DFT results

Ti3Sn5O16 (C2) was studied in HSE06, where its volume of the unit cell (48 atoms) equals 538.8 Å³.

Within MACE-MPA-0 (machine-learned potential), Ag2Sb2Se3S3 (Cm) is found to have a volume of the unit cell (20 atoms) of 480.1 Å³.

LaBO3 (R-3c, rhombohedral) was studied in r²SCAN+rVV10, where its volume of the unit cell (hexagonal axes, 30 atoms) equals 416.1 Å³.

PtCo4Pd (P3m1, trigonal) was studied in MACE-MPA-0 (machine-learned potential), where its volume of the unit cell (Z = 1) equals 76.74 Å³ and its volume per atom equals 12.79 Å³.

ordered Sc0.25Ga0.5Al0.25N (I-4, tetragonal) was studied in MACE-MPA-0 (machine-learned potential), where its volume of the unit cell (16 atoms) equals 192.3 Å³.

Ti5NbO12 (C2/m, monoclinic) was studied in r2SCAN, where its volume of the unit cell equals 384.1 Å³ and its number of atoms in the cell equals 36.

In2B2SbAs2P (Pmm2, orthorhombic) was studied in PET-OMat-S (machine-learned potential), where its volume of the unit cell (Z = 1) equals 170.9 Å³.

Within r2SCAN, Sr6InRu2O12 (C2/m, monoclinic) is found to have a volume of the unit cell of 602.7 Å³ and a number of formula units Z of 2.

Cs3Au3Bi2 (R-3m) was studied in r2SCAN, where its volume of the unit cell (hexagonal axes) equals 928.6 Å³, its number of formula units Z equals 3 and its volume per atom equals 38.69 Å³.

K3In2Br5 (I4/mmm, tetragonal) was studied in MACE-MPA-0 (machine-learned potential), where its volume of the unit cell (Z = 2) equals 762.1 Å³.

Within PBEsol, Ni3Cu4 (C2/m) is found to have a volume of the unit cell of 152.0 Å³ and a number of atoms in the cell of 14.

SiTiN (Pmn21, orthorhombic) was studied in PBEsol, where its volume of the unit cell (6 atoms) equals 71.84 Å³.

Within r2SCAN, Ce4PaO10 (I4/m, tetragonal) is found to have a volume of the unit cell of 405.0 Å³ and a number of atoms in the cell of 30.

Within r²SCAN+rVV10, BaHgI4 (I41/amd, tetragonal) is found to have a volume of the unit cell (24 atoms) of 1182 Å³.

RuSi2 (Fm-3m, cubic) was studied in LDA, where its volume of the unit cell (Z = 4) equals 176.5 Å³.

Within HSE06, Cs2RbCl3F12 (C2/m, monoclinic) is found to have a volume of the unit cell of 714.2 Å³, a number of formula units Z of 2 and a volume per atom of 19.84 Å³.

Within LDA, MgYRh2Sn2 (P-3m1, trigonal) is found to have a volume of the unit cell of 114.2 Å³ and a number of formula units Z of 1.

Sn6PbGeSi4 (C222, orthorhombic) was studied in GFN1-xTB (tight binding), where its volume of the unit cell (Z = 2) equals 699.9 Å³ and its volume per atom equals 29.16 Å³.

LiZnVO4 (P4122, tetragonal) was studied in r2SCAN, where its volume of the unit cell (Z = 4) equals 280.8 Å³ and its volume per atom equals 10.03 Å³.

Within r2SCAN, Sr2HfZrO6 (Fm-3m) is found to have a volume of the unit cell of 562.8 Å³, a number of atoms in the cell of 40 and a volume per atom of 14.07 Å³.

Within r2SCAN, scheelite-type BaMoO4 is found to have a volume of the unit cell (24 atoms) of 402.2 Å³ and a volume per atom of 16.76 Å³.

Within PBE, Hf2Zr3S10 (I4/mmm) is found to have a volume of the unit cell of 608.6 Å³, a number of formula units Z of 2 and a volume per atom of 20.29 Å³.

Within HSE06, cubic perovskite BaSiO3 is found to have a volume of the unit cell (Z = 1) of 53.78 Å³.

Within r2SCAN, Ti3AlSi5 (Cmcm, orthorhombic) is found to have a volume of the unit cell (36 atoms) of 518.4 Å³.

AsSeCl (C2/m, monoclinic) was studied in optB88-vdW, where its volume of the unit cell equals 300.7 Å³ and its number of formula units Z equals 4.

Within HSE06, AgInTe2 (P-4m2, tetragonal) is found to have a volume of the unit cell of 136.5 Å³ and a number of atoms in the cell of 4.

ZrSi2S6 (P2/m, monoclinic) was studied in r²SCAN+D4, where its volume of the unit cell (54 atoms) equals 1433 Å³.

Within r²SCAN+rVV10, Sr2Rh3PdBi4 (P-4m2, tetragonal) is found to have a volume of the unit cell of 241.1 Å³, a number of atoms in the cell of 10 and a volume per atom of 24.11 Å³.

Within PBE0, Sr2Ga6O11 (Pnnm, orthorhombic) is found to have a volume of the unit cell (Z = 4) of 981.2 Å³ and a volume per atom of 12.91 Å³.

RbHg2F3 (P4/mmm, tetragonal) was studied in HSE06, where its volume of the unit cell (6 atoms) equals 133.9 Å³.

SiO2 (I-42d, tetragonal) was studied in r2SCAN, where its volume of the unit cell equals 505.4 Å³, its number of formula units Z equals 12 and its volume per atom equals 14.04 Å³.

Within r2SCAN, high-pressure Ama2 LiBH4 is found to have a volume of the unit cell (24 atoms) of 200.2 Å³ and a volume per atom of 8.340 Å³.